crystal  symmetry  system  functional  result
LaAlTeO6  P312, #149  -  HSE06  calculated least direct gap 5.75 eV
Rb2RuO2F4  C2/m, #12  -  HSE06  calculated least direct gap 3.13 eV; calculated band gap with spin-orbit coupling 3.12 eV
Sr2EuCu2GaO7  Ima2  -  HSE06  calculated least direct gap 2.61 eV
C13H18BrClO3  P2_1, #4  -  HSE06  calculated least direct gap 5.47 eV; calculated band gap with spin-orbit coupling 5.42 eV
Ca3SnF2  Cmcm, #63  -  GW (G0W0 from r²SCAN)  calculated least direct gap 1.75 eV; quasiparticle weight at valence top 0.74; quasiparticle weight at conduction bottom 0.74; calculated band gap with spin-orbit coupling 1.73 eV; calculated least direct gap with spin-orbit coupling 1.73 eV
AgVO2(IO3)2  Pccn, #56  r2SCAN-optimized structure  G0W0 from r²SCAN  calculated least direct gap 3.08 eV
CsInBr3  P-1  -  HSE06  calculated least direct gap 3.76 eV; calculated band gap with spin-orbit coupling 3.64 eV
Cu4Ge11Te13  Cm  -  HSE06  calculated least direct gap 0.97 eV
ScSbPo3  R3m  -  HSE06+D3  calculated least direct gap 0.30 eV; density 8.50 g/cm³; energy above competing phases 12 meV/atom
MgSi2P2Cl2  R-3m  -  HSE06  calculated least direct gap 3.01 eV
Ba2CuHgO4  P4/mmm, #123  -  HSE06  calculated least direct gap 2.51 eV; calculated band gap with spin-orbit coupling 1.61 eV
Rb2VI4Cl2  C2/m  -  r²SCAN+U+rVV10  calculated least direct gap 0.31 eV; calculated band gap with spin-orbit coupling 0.27 eV
HgCd(CO3)2  R-3  -  HSE06  calculated least direct gap 4.09 eV; density 5.99 g/cm³; energy above competing phases -1 meV/atom
Na2TcF6  P-3m1, #164  -  HSE06  calculated least direct gap 4.44 eV
C5A3 (Ca5Al6O14)  -  -  GW (G0W0 from r²SCAN)  calculated least direct gap 7.22 eV; quasiparticle weight at valence top 0.79; quasiparticle weight at conduction bottom 0.86
KTlIn2Cl8  I-4, #82  -  HSE06  calculated least direct gap 4.71 eV; calculated band gap with spin-orbit coupling 4.53 eV; calculated least direct gap with spin-orbit coupling 4.62 eV